Simulation summary

r²SCAN+U gives Fr3V3O8 in P-3m1, trigonal an energy above the ground-state hull of 45 meV atom⁻¹, a volumetric mass density of 6.25 g/cc and a ΔE_f with SOC of -2.360 eV atom⁻¹.